First-principles data

formula, symmetry, case, measured, theory, remark, result
tetragonal Bi8Cu3La4, "P-4m2, #115", -, -, r2SCAN meta-GGA, -, width of the hyperbolic energy window 0.00 eV; C*_ab 4; L* 73.6; a* 1; color coordinate b* -4; lowest of the three principal plasma energies 1.26 eV
tetragonal CdHg2S4Zn, "I-42m, #121", -, -, G0W0 from r2SCAN (with r2SCAN's spin-orbit coupling added), -, "calculated smallest direct gap from G0W0 with spin-orbit coupling 1.40 eV; calculated E_g,dir − E_g (G0W0+SOC) 0.00 eV"
orthorhombic CaCdRb2Sb2, "Ibam, #72", -, -, r2SCAN+rVV10, -, electron effective mass 0.71 m_0
keithconnite (Pd20Te7), -, -, -, "r2SCAN, quasi-harmonic to first order", -, "mean linear thermal expansion coefficient at 300 K from r2SCAN 13.2 ×10⁻⁶ K⁻¹; mean α_L (r²SCAN, 300–1000 K) 13.5 ×10⁻⁶ K⁻¹; mode-averaged Grüneisen parameter at 300 K calculated with the r²SCAN functional 2.06; α_V B_T (300 K, r²SCAN) 4.88 MPa/K"
SrTiN2, P4/nmm, interstitial Ti, -, r2SCAN with HSE06 band edges, further charges may be stable, (4+/3+) thermodynamic transition level above the valence band edge 1.85 eV; (4+/3+) thermodynamic transition level below the conduction band edge 0.11 eV; (3+/2+) thermodynamic transition level above the valence band edge 1.89 eV; (3+/2+) thermodynamic transition level below the conduction band edge 0.06 eV; (2+/+) thermodynamic transition level above the valence band edge 1.93 eV; (2+/+) thermodynamic transition level below the conduction band edge 0.03 eV
SrAl2Se4, Cccm, at 300 K, -, r2SCAN+rVV10, -, ω at 50% κ_ph accumulation 47 1/cm; ω at 90% κ_ph accumulation 155 1/cm
Ca2La2CuTi3O12, P4/mmm, -, -, r2SCAN shifted to the HSE06 gap, -, calculated optical absorption onset relative to E_g 1.04 eV; optical absorption edge at 10 μm⁻¹ (direct transitions only) 3.14 eV; optical absorption coefficient for vertical transitions at a wavelength of 589 nm 0.00 per μm; theoretical maximum power conversion efficiency of a 0.5 μm thick solar cell from direct absorption 3.0 %
monoclinic BaBr2HgO2Pb, "Cm, #8", -, -, r2SCAN+rVV10, -, mean atomic volume 25 A^3/atom
BaPb2, Pnma, -, -, B3LYP, doubtful, calculated min. direct gap 0.874 eV
amorphous Ge20S40.9Si19Te20.1, -, -, -, HSE06 hybrid DFT, a learned potential made the glass, calculated energy gap excluding band tails 2.218 eV
Ag2GeSe2S, Cmc21, -, -, r2SCAN+rVV10, -, effective electron mass in the c direction 0.095 m_0; electron m* (∥ b) 0.16 m_0; electron mass parallel to the a-axis 0.18 m_0
hexagonal S2W, "P-6m2, #187", "interstitial S (S_i), defect formation energy minimized over growth conditions", -, r2SCAN+rVV10 with HSE06 band edges, further charges may be stable, "defect formation energy ΔH_D,q (q = 0, E_F = E_V) 1.81 eV; defect formation energy ΔH_D,q (q = -1, E_F = E_V) 4.02 eV; defect formation energy ΔH_D,q (q = -2, E_F = E_V) 4.76 eV"
cubic Ba2NbO6Sm, "Fm-3m, #225", -, density 6.666 g/cm³, r2SCAN meta-GGA, 4f levels left out, convex hull distance ΔE_hull 9 meV per atom; density 6.49 g cm⁻³
CaAg2GeSe4, I222, -, -, r2SCAN + SOC, "The undoped crystal's own electrons and holes change the coefficient by 10 μV/K or more up to 10¹⁸ per cm³ at 300 K, up to 10¹⁹ at 600 K and up to 10¹⁹ at 900 K, and the second set's often at heavier doping and lower temperature too. Those values hang on the gap, and on giving electrons and holes the same relaxation time. r2SCAN usually makes a gap too narrow. HSE06 gives these bands a gap of 0.63 eV", Seebeck coefficient S_a of the undoped material at 300 K -30 uV/K; Seebeck coefficient S_a of the undoped material at 600 K -17 uV/K; Seebeck coefficient S_a of the undoped material at 900 K -13 uV/K; intrinsic S_bb(300 K) -273 uV/K; intrinsic S_bb(600 K) -197 uV/K; intrinsic S_bb(900 K) -165 uV/K
rhombohedral CeLa3O6, "R-3, #148", -, -, r2SCAN+U, -, modulus of rigidity (G) 42.4 GPa; Young's modulus of elasticity 114 GPa; lateral contraction ratio ν 0.34; density 5.93 g cm⁻³; K 119 GPa; universal anisotropy index A^U 0.28
GaCrSbO6, P42nm, -, -, r2SCAN+U, -, largest spin magnetic moment in an atom-centered sphere 1.75 μB; energy change from the most favourable altermagnetic order to the most favourable competing order -6.7 meV per magnetic atom
filled skutterudite CeFe4P12, -, hole carriers, -, r2SCAN + SOC, "The undoped crystal's own electrons and holes change the coefficient by 10 μV/K or more up to 10¹⁹ per cm³ at 600 K and up to 10²⁰ at 900 K, and the second set's often at heavier doping and lower temperature too. Those values hang on the gap, and on giving electrons and holes the same relaxation time. r2SCAN usually makes a gap too narrow", largest ratio of power factor to scattering time at 300 K 6.8 ×10¹⁰ W/(m K² s); largest ratio of power factor to scattering time at 600 K 18 ×10¹⁰ W/(m K² s); largest ratio of power factor to scattering time at 900 K 24 ×10¹⁰ W/(m K² s)
tetragonal GeMg, "P4/mmm, #123", -, -, r2SCAN meta-GGA, -, net magnetization 0.0 Bohr magnetons per atom
monoclinic Ni2STaTe2, "P21/m, #11", -, -, r2SCAN+rVV10, -, d_interlayer (bulk) 6.65 Å; shortest interlayer contact distance d_min 3.60 Å
monoclinic Ca2Nb3O8, "C2/m, #12", -, -, r2SCAN meta-GGA, has imaginary modes, minimum phonon frequency (negative if imaginary) -141 1/cm
γ-TiCu, P4/nmm, "Ti 2p core level, reference: titanium, in space group 194", -, r2SCAN meta-GGA, -, XPS binding energy referenced to E_F 453.77 eV; core-level binding energy shift -0.03 eV; initial-state contribution to the binding energy shift -0.08 eV; final-state contribution to the core-level shift 0.05 eV
tetragonal Ag2Y, "I4/mmm, #139", -, -, r2SCAN meta-GGA, -, square root of the c-axis mean-square displacement (MSD) of Y at 298 K 0.088 Å; r.m.s. amplitude of thermal vibration of Y transverse to the c-axis at T = 298 K 0.089 Å; square root of the c-axis mean-square displacement (MSD) of Ag at 298 K 0.096 Å; r.m.s. amplitude of thermal vibration of Ag transverse to the c-axis at T = 298 K 0.115 Å
amorphous As0.5S0.5, -, -, -, r2SCAN+rVV10, a learned potential made the glass, density 3.374 g cm⁻³; Young's modulus of elasticity 15.508 GPa; mean coordination number 2.500; bond length averaged over all bonds 2.325 Å; formation energy per atom -0.038 eV/atom
NdPuZn2Sb2O2, P4mm, -, -, r2SCAN meta-GGA, -, ab-plane hole mass 0.34 m_0; hole effective mass along [001] 2.1 m_0
Sc6CSe5, C2/m, -, -, r2SCAN meta-GGA, -, Im ε_inter at ħω = 3 eV 4.2; Im ε_inter at ħω = 5 eV 8.9
Ga4Al2N4SbP, Cm, "+3% biaxial strain in the (100) plane, other dimensions held", -, DFT (PBEsol), -, softest optical mode frequency at q = 0 (negative if unstable) 89.94 1/cm
C15H16INO3, P21, -, -, HSE06 hybrid DFT, -, calculated smallest direct gap 5.00 eV; calculated band gap in the presence of spin-orbit coupling 4.76 eV; calculated minimum direct band gap with spin-orbit coupling 4.79 eV
rhombohedral CdHg3S2Te2, "R3m, #160", -, -, r2SCAN meta-GGA, -, softest optical mode frequency at q = 0 (negative if unstable) 16.94 1/cm
monoclinic Au2O3Rb8, "C2/m, #12", -, -, r2SCAN+rVV10, -, convex hull distance ΔE_hull 51 meV per atom; cohesive energy E_c 2.56 eV/atom; density 4.11 g cm⁻³; ΔH_f (incl. SOC) -0.786 eV/atom
LiNi2Sn, Fm-3m, -, -, r2SCAN meta-GGA, -, DOS(E_F) (with SOC) 0.57 per eV per atom
cubic ZrC(100)/monoclinic SrSiO3(11-1), -, -, -, r2SCAN+rVV10, this method failed a lab check: work of separation, separation work 0.73 J/m^2
PbSn4Te5, I4/mmm, -, -, r2SCAN+rVV10, -, mean atomic volume 32 A^3/atom